Computed values

At the r2SCAN with HSE06 band edges level, an O monovacancy (VO) in BiCuW$_{2}$O$_{8}$ in P$\bar{1}$, #2 (atomic position 2i: 0.5, 0.73, 0.92) shows a zero phonon line (electron capture at charge +1) of 1.18 eV, a relaxation energy (electron capture at charge +1) of 1.13 eV, a mean phonon energy (electron capture at charge +1) of 27 meV and a classical barrier to nonradiative capture (electron capture at charge +1) of 0.00 eV.

At the r²SCAN level, Pb$_{2}$SiO$_{4}$ in P$\bar{1}$, #2 shows a shear modulus of 18.8 GPa, a Young's modulus of 49.9 GPa, a Poisson ratio of 0.33, a density of 7.44 g/cm³, a hydrostatic bulk modulus of 45.6 GPa and a universal anisotropy index of 7.8. Experimentally, Pb2SiO4 (phase not stated) has a density of 7.6 g/cm³.